r²SCAN predicts that Pb4Sn3S7 (R3m) has a volume of the unit cell (hexagonal axes, Z = 3) of 1082 Å³ and a volume per atom of 25.76 Å³.
PET-OMat-S+D3(BJ) (machine-learned potential) gives BiAlCl6 (R-3) a volume of the unit cell (hexagonal axes) of 577.3 Å³ and a number of formula units Z of 3.